Computed values

We ran r2SCAN on La6RhPt5 (space group C2/m) and found that its free-carrier plasma frequency is 4.44 eV, its rms electron group velocity at E<sub>F</sub> is 6.20 ×10⁵ m/s, its bulk resistivity × electron mean free path is 16.6 ×10⁻¹⁶ Ω m², its minimum plasma frequency is 4.16 eV, its largest intraband plasma frequency is 4.66 eV and its best-axis ρλ is 15.5 ×10⁻¹⁶ Ω m².
When a substitutional zirconium impurity at the lanthanum site in La<sub>3</sub>AgSiS<sub>7</sub> (space group P6<sub>3</sub>, hexagonal) is calculated with HSE06 (remark: further charges may be stable), the trap level E<sub>t</sub> − E<sub>v</sub> (0/+) is 2.14 eV and the trap depth E<sub>c</sub> − E<sub>t</sub> (0/+) is 0.65 eV.
When the titanium zirconium ruthenium nitride Ti<sub>2</sub>ZrRuN<sub>4</sub> (space group P-6m2, hexagonal) is calculated with PBEsol, the cell volume per atom is 10 Å³ per atom.
We ran r2SCAN+rVV10 on Ag<sub>6</sub>Br<sub>5</sub>Cl (space group P3m1, trigonal) and found that its VB1–VB2 splitting is 0.00 eV.
When Mn2GeTe2F2 (space group P-4m2) is calculated with HSE06, the theoretical lowest direct bandgap is 0.69 eV.
We ran r2SCAN+rVV10 on HgCd2Te2Se (space group Cmc21) and found that its C11 is 63.8 GPa, its C12 is 38.6 GPa, its C13 is 31.9 GPa, its C22 is 63.5 GPa, its C23 is 32.4 GPa and its C33 is 76.0 GPa.
When the Sr-Ir-In-Ga compound SrIrIn<sub>2</sub>Ga<sub>2</sub> (space group Pmma, orthorhombic) is calculated with PET-OMat-S (machine-learned potential), the Voigt–Reuss–Hill shear modulus is 38.08 GPa, the polycrystalline Young's modulus (Hill) is 95.07 GPa, the ν<sub>VRH</sub> is 0.248, the longitudinal sound velocity v<sub>l</sub> (polycrystalline) is 3.758 km s⁻¹, the aggregate shear-wave velocity V<sub>S</sub> is 2.175 km s⁻¹ and the elastic Debye temperature θ<sub>D</sub> is 255.3 K.
We ran evGW@r2SCAN on the strontium molybdenum oxide Sr<sub>3</sub>MoO<sub>6</sub> (space group C2/m, monoclinic) (at 10 gigapascals) and found that its theoretical band gap is 4.6 eV.
When the lanthanum tin sulfide LaSnS (space group P4/nmm, tetragonal) is calculated with r2SCAN+rVV10, the bare conduction-electron plasma energy E<sub>p</sub> is 5.11 eV, the minimum unscreened plasma energy over polarizations is 1.49 eV, the lowest plasmon energy is 13.71 eV, the total solar absorptance of an opaque surface is 49 %, the luminous transmittance of a 10 nm thick film is 52 % and the hyperbolic window width is 0.51 eV.
We ran r2SCAN on the Mg-Cu-In compound MgCu<sub>5</sub>In<sub>2</sub> (space group P4/mmm, tetragonal) and found that its incompressibility is 106 GPa.
We ran B1WC on the titanium molybdenum sulfide TiMo<sub>2</sub>S<sub>8</sub> (space group P-3m1, trigonal) (at 2 gigapascals) and found that its theoretical E<sub>g</sub>^dir is 0.680 eV.
We ran r2SCAN on the lanthanum platinum silver phosphide La<sub>2</sub>Pt<sub>4</sub>AgP<sub>3</sub> (space group P-4m2, tetragonal) and found that its Fermi-level DOS projected onto La 5d orbitals (per eV per La atom) is 0.54, its Fermi-level DOS projected onto La 4f orbitals (per eV per La atom) is 0.11, its Fermi-level DOS projected onto Pt 5d orbitals (per eV per Pt atom) is 0.42, its Fermi-level DOS projected onto Ag 4d orbitals (per eV per Ag atom) is 0.062 and its Fermi-level DOS projected onto P 3p orbitals (per eV per P atom) is 0.44.
When CaZn2Al4 (space group Cmmm) is calculated with r2SCAN, the hyperbolic window width is 0.00 eV and the absorptive part ε<sub>2</sub> of the interband dielectric function averaged from 800 to 2500 nm is 45.
We ran r2SCAN on the Nb-Mn-Ru-Zn compound NbMnRuZn (space group F-43m, cubic) and found that its 3d orbital population per Zn atom (occupied states) is 9.9 and its centroid of the occupied Zn 3d PDOS (E<sub>F</sub> = 0) is -7.24 eV.
We ran r2SCAN on CaYMg2 (space group P4/mmm) and found that its optical reflectivity R at 450 nm is 46 %, its optical reflectivity R at 550 nm is 49 %, its optical reflectivity R at 633 nm is 57 % and its optical reflectivity R at 650 nm is 59 %.
We ran r2SCAN with spin–orbit coupling on electron transport in ordered Sn<sub>0.8</sub>Ge<sub>0.2</sub>Te (space group I4, tetragonal) (remark: The undoped crystal's own electrons and holes change the coefficient by 10 μV/K or more up to 10¹⁹ per cm³ at 600 K and up to 10²⁰ at 900 K, and the second set's often at heavier doping and lower temperature too. Those values, of which some even have their sign reversed, hang on the gap, and on giving electrons and holes the same relaxation time. r2SCAN usually makes a gap too narrow. HSE06 gives these bands a gap of 0.35 eV) and found that its Seebeck coefficient at 600 K and a carrier concentration of 1e+18 cm⁻³ is 8 μV K⁻¹, its Seebeck coefficient at 600 K and a carrier concentration of 1e+19 cm⁻³ is -267 μV K⁻¹, its Seebeck coefficient at 600 K and a carrier concentration of 1e+20 cm⁻³ is -189 μV K⁻¹ and its Seebeck coefficient at 600 K and a carrier concentration of 1e+21 cm⁻³ is -108 μV K⁻¹.
When the Hf-Ti-Al compound Hf<sub>2</sub>TiAl<sub>3</sub> (space group P6<sub>3</sub>/mmc, hexagonal) is calculated with r2SCAN, the cell volume per atom is 18 Å³ per atom.
When C<sub>6</sub>H<sub>7</sub>ClO<sub>3</sub> (space group Pnma, orthorhombic) is calculated with r2SCAN+rVV10, the m*<sub>h</sub>,b is 3.7 m₀.
When the Ru-Co-Ni compound RuCo<sub>2</sub>Ni<sub>2</sub> (space group R-3m, rhombohedral) is calculated with MACE-MPA-0 (machine-learned potential), the min. optical phonon freq. at Γ (imag. as negative) is 80.83 1/cm.
We ran r2SCAN on the hafnium tantalum antimonide Hf<sub>3</sub>TaSb (space group C2/m, monoclinic) and found that its bare conduction-electron plasma energy E<sub>p</sub> is 2.66 eV, its minimum unscreened plasma energy over polarizations is 1.70 eV, its lowest plasmon energy is 18.72 eV, its total solar absorptance of an opaque surface is 45 %, its luminous transmittance of a 10 nm thick film is 19 % and its hyperbolic window width is 0.00 eV.
We ran HSE06 with spin–orbit coupling on electron transport in tetragonal KN<sub>3</sub> and found that its maximum power factor divided by relaxation time at 300 K with a Seebeck coefficient magnitude of at least 100 μV/K is 4.7 ×10¹⁰ W/(m K² s).
We ran r2SCAN on Mg3Au4Sn (space group Im-3m) and found that its free-carrier plasma frequency is 7.74 eV, its rms electron group velocity at E<sub>F</sub> is 12.2 ×10⁵ m/s and its bulk resistivity × electron mean free path is 10.3 ×10⁻¹⁶ Ω m².
We ran PBEsol on CdSiN<sub>2</sub> (space group I-42d, tetragonal) ((001) in-plane biaxial strain of +2.4%, no out-of-plane cell relaxation) and found that its min. optical phonon freq. at Γ (imag. as negative) is 116.0 1/cm, its orientationally averaged electronic relative permittivity ε<sub>r</sub>,∞ is 6.023, its mean long-wavelength refractive index is 2.454 and its birefringence (n<sub>e</sub> − n<sub>o</sub>) is -0.075.
We ran HISS on the Cu-In compound Cu<sub>2</sub>In (space group Cmcm, orthorhombic) and found that its min. optical phonon freq. at Γ (imag. as negative) is 83.55 1/cm.
When Co8Ge (space group I4/mmm) is calculated with r2SCAN, the cell volume per atom is 11 Å³ per atom.
When the (11-20) surface plane of titanium nickel gallium nitride Ti<sub>4</sub>NiGaN<sub>2</sub> (space group P-6m2, hexagonal) (film 4.4 angstroms in thickness) is calculated with r2SCAN+rVV10, the mean density of states in a window of roughly ±0.2 eV centred on E<sub>F</sub> is 0.554 states/eV per atom.
When Mn(NO<sub>3</sub>)<sub>2</sub> (space group Pa-3, cubic) is calculated with r2SCAN+U, the EFG V<sub>zz</sub> (Mn) is -2.22 ×10²¹ V/m², the Mn quadrupolar asymmetry parameter η<sub>Q</sub> is 0.00, the Mn quadrupolar coupling magnitude is 17.7 MHz, the position of the highest-frequency peak in the manganese NQR spectrum is 5.30 MHz, the EFG V<sub>zz</sub> (N) is -0.72 ×10²¹ V/m² and the N quadrupolar asymmetry parameter η<sub>Q</sub> is 0.00.
We ran r2SCAN+rVV10 on C<sub>20</sub>H<sub>22</sub>Ag<sub>2</sub>F<sub>12</sub>O<sub>4</sub>S<sub>4</sub> (space group P-1, triclinic) and found that its cell volume per atom is 11 Å³ per atom.
When the nickel palladium boride NiPd<sub>6</sub>B (space group R-3, rhombohedral) (double counting: fixed, bands: pbesol, kelvin: 600) is calculated with PBEsol+DMFT at 600 K with a fixed double counting, paramagnetic, the DMFT bandgap E<sub>g</sub> in the PM phase is 0.0 eV, the largest PM-state long-lived site magnetic moment along one axis calculated with DMFT is 0.80 μB and the largest instantaneous local magnetic moment along one axis from DMFT is 1.06 μB.
When double perovskite NiMnIn<sub>2</sub>O<sub>6</sub> is calculated with r2SCAN+U, the C46 is -0.6 GPa.
We ran r2SCAN on the Nb-Rh-Ga compound NbRh<sub>4</sub>Ga<sub>3</sub> (space group Pmma, orthorhombic) and found that its ε<sub>1</sub> at 633 nm is 6.0 and its imaginary permittivity ε″ at 633 nm is 19.
We ran r2SCAN with spin–orbit coupling on electron transport in P<sub>2</sub>TeO<sub>6</sub>F<sub>2</sub> (space group P-3, trigonal) (remark: The electrons are so heavy that they may hop rather than move in bands, which the calculation assumes) and found that its Seebeck coefficient at 900 K and a carrier concentration of 1e+18 cm⁻³ is -796 μV K⁻¹, its Seebeck coefficient at 900 K and a carrier concentration of 1e+19 cm⁻³ is -598 μV K⁻¹, its Seebeck coefficient at 900 K and a carrier concentration of 1e+20 cm⁻³ is -399 μV K⁻¹ and its Seebeck coefficient at 900 K and a carrier concentration of 1e+21 cm⁻³ is -196 μV K⁻¹.